First-principles data

Compound	Method	Remark	Result
rhombohedral Bi₂Te₂Se (0001) covered by orthorhombic ThSe₂ (001)	r2SCAN+rVV10	-	work of separation W_sep 0.44 J/m^2; shortest nearest-neighbor distance across the interface 3.42 Å
Ca(001) on Ti-ended Ti3AlC2(0001) (312 MAX structure)	r2SCAN+rVV10	-	work of separation W_sep 1.99 J/m^2; metal–substrate work of adhesion Wa (not exceeding 2σ_metal) 1.10 J/m^2; contact angle 0 deg; interlayer distance at the interface 2.92 Å
rhombohedral NaInSe₂ (101̄4) covered by cubic Ac (100)	r2SCAN+rVV10	this method failed a lab check: work of separation	work of separation W_sep 1.56 J/m^2
tetragonal PbTiO₃ (100) covered by cubic SiGe (110)	r2SCAN+rVV10	-	work of separation W_sep 1.03 J/m^2; shortest nearest-neighbor distance across the interface 1.62 Å; interfacial dipole shift 1.13 eV
Al3Sc(111) on NiGe(111) (MnP structure)	r2SCAN+rVV10	this method failed its lab check	work of separation W_sep 2.42 J/m^2; metal–substrate work of adhesion Wa (not exceeding 2σ_metal) 2.42 J/m^2; contact angle 52 deg
cubic CaF₂ (111) covered by tetragonal WSi₂ (110)	r2SCAN+rVV10	this method failed a lab check: work of separation	work of separation W_sep 0.464 J/m^2
orthorhombic TiSi (001) covered by hexagonal Pr (0001)	r2SCAN+rVV10	-	work of separation W_sep 2.72 J/m^2; shortest nearest-neighbor distance across the interface 3.00 Å; work function difference (film minus the substrate) -0.587 eV
I-42d CaGeN2(001) on I-42m Cu2ZnGeS4(001)	r2SCAN+rVV10	-	work of separation W_sep 1.29 J/m^2; shortest nearest-neighbor distance across the interface 1.87 Å; interfacial dipole shift -0.98 eV
tetragonal Fe₂B (101) covered by tetragonal Hf₂Si (101)	r2SCAN+rVV10	-	work of separation W_sep 3.76 J/m^2; shortest nearest-neighbor distance across the interface 2.27 Å; work function difference (film minus the substrate) -0.76 eV
In₂O₃ (0001) (corundum structure)/Tl (0001) interface	r2SCAN+rVV10	this method failed a lab check: a work of adhesion's change between two substrates	work of separation W_sep 0.95 J/m^2; metal–substrate work of adhesion Wa (not exceeding 2σ_metal) 0.94 J/m^2
hexagonal WC (112̄0) covered by cubic PtAl (100)	r2SCAN+rVV10	-	work of separation W_sep 3.11 J/m^2; shortest nearest-neighbor distance across the interface 2.03 Å; work function difference (film minus the substrate) -0.304 eV
trigonal Si₃N₄ (101̄0) covered by cubic SrHg (110)	r2SCAN+rVV10	this method failed a lab check: work of separation	work of separation W_sep 2.26 J/m^2
rhombohedral AlF₃ (112̄0) covered by orthorhombic Ca₂SiO₄ (100)	r2SCAN+rVV10	-	work of separation W_sep 2.04 J/m^2; shortest nearest-neighbor distance across the interface 1.83 Å; interfacial dipole shift -4.24 eV
trigonal HfTe₂ (0001) covered by orthorhombic Ag₃Sn (100)	r2SCAN+rVV10	-	work of separation W_sep 0.51 J/m^2; shortest nearest-neighbor distance across the interface 3.03 Å; work function difference (film minus the substrate) -0.29 eV
tetragonal LaCuOS (001) covered by cubic LiF (100)	r2SCAN+rVV10	-	work of separation W_sep 0.540 J/m^2; shortest nearest-neighbor distance across the interface 2.22 Å; interfacial dipole shift -1.06 eV
Im-3m Li(110) on Cmmm BiTi8O7(010)	r2SCAN+rVV10	-	work of separation W_sep 1.51 J/m^2; shortest nearest-neighbor distance across the interface 1.84 Å; work function difference (film minus the substrate) -0.978 eV
cubic GaP (111)B covered by cubic PtIn₂ (111)	r2SCAN+rVV10	this method failed a lab check: work of separation	work of separation W_sep 1.48 J/m^2
hexagonal LiO (101̄2) covered by cubic CaTe (100)	r2SCAN+rVV10	-	work of separation W_sep 0.82 J/m^2; shortest nearest-neighbor distance across the interface 2.03 Å; interfacial dipole shift -0.62 eV
cubic RbF (100) covered by TaN (101̄0) [P6̄m2]	r2SCAN+rVV10	this method failed a lab check: work of separation	work of separation W_sep 0.374 J/m^2
monoclinic Mg₃P₂O₈ (011) covered by monoclinic ScNbO₄ (110), coincidence cell 2	r2SCAN+rVV10	-	work of separation W_sep 0.778 J/m^2; shortest nearest-neighbor distance across the interface 1.96 Å; interfacial dipole shift -1.37 eV
Fm-3m TaC(100) on I4/mmm TiAl3(001)	r2SCAN+rVV10	-	work of separation W_sep 2.74 J/m^2; shortest nearest-neighbor distance across the interface 2.18 Å; work function difference (film minus the substrate) -0.686 eV
triclinic HfZrO₄ (001) [baddeleyite (001)] covered by hexagonal MoP (101̄0)	r2SCAN+rVV10	this method failed a lab check: work of separation	work of separation W_sep 1.02 J/m^2
orthorhombic Pb₂OClF (010) covered by trigonal Si₃N₄ (101̄0)	r2SCAN+rVV10	-	work of separation W_sep 1.06 J/m^2; shortest nearest-neighbor distance across the interface 2.17 Å; interfacial dipole shift 1.60 eV
monoclinic SrBiO₃ (101̄) covered by monoclinic BaBiO₃ (101̄)	r2SCAN+rVV10	-	work of separation W_sep 1.77 J/m^2; shortest nearest-neighbor distance across the interface 2.12 Å; interfacial dipole shift 0.317 eV